First-principles data

ZrRu$_2$C (No. 166)
functional: DFT-r2SCAN
magnetization M: 0.0 μ_B/atom

Mn$_3$CuAu (No. 107)
functional: DFT-r2SCAN
spin polarization of the current (negative for minority spin): 0.0 %
ħω_p (minimum over directions): 1.22 eV
maximum plasma frequency over all directions: 4.81 eV
resistivity–mean free path product: 17.2 10⁻¹⁶ Ω m²
resistivity × electron MFP, best axis: 11.9 10⁻¹⁶ Ω m²
resistivity scaling figure of merit ρ$_0$ × λ (worst axis): 137.9 10⁻¹⁶ Ω m²

MgSnO2 (P4mm), at 4 GPa
functional: PBE+D3(BJ)
hole conductivity effective mass (directional harmonic mean): 0.835 mₑ

BiPoI (P3m1)
functional: r2SCAN+rVV10
static dielectric constant ε$_0$: 29

In$_5$P$_3$S$_3$ (No. 25)
functional: DFT-HSE06
calculated smallest direct gap: 1.73 eV

Rb$_2$Ag$_2$SnTe$_4$ (No. 42)
functional: DFT-HSE06
calculated energy band gap: 1.3 eV

LaNiGa$_2$ (No. 65)
functional: DFT-r2SCAN
D$_{calc}$: 7.09 g/cm3
formation energy ΔE$_{cp}$ relative to the most competing phases: -7 meV atom⁻¹
cohesive energy: 4.24 eV atom⁻¹
total DOS at the Fermi energy: 0.64 per eV per atom

Pb$_2$MgS$_2$Se (No. 164)
functional: DFT-PBEsol
D$_{calc}$: 6.773 g/cm3
avg. NN distance r$_{NN}$: 2.831 Å
a-axis lattice constant: 4.036 Å
c-axis lattice parameter: 10.11 Å
Mg-site bond length averaged over the 6 nearest neighbours: 2.693 Å

Hf$_4$C$_3$N (No. 221)
functional: DFT-PBEsol
remark: doubtful
density of states within about 0.4 eV of the Fermi energy: 0.179 states/eV per atom

VPdGa (No. 216)
functional: DFT-r2SCAN
D$_{calc}$: 7.66 g/cm3
formation energy ΔE$_{cp}$ relative to the most competing phases: 305 meV atom⁻¹
cohesive energy: 4.04 eV atom⁻¹

SnAs$_2$Te$_3$I$_2$ (No. 166)
functional: r2SCAN+rVV10
ΔH$_f$: -0.2 eV atom⁻¹

Pd$_2$Ga$_3$ (No. 164)
functional: DFT-r2SCAN
D$_{calc}$: 8.64 g/cm3
formation energy ΔE$_{cp}$ relative to the most competing phases: -1 meV atom⁻¹
cohesive energy: 3.88 eV atom⁻¹
total DOS at the Fermi energy: 0.28 per eV per atom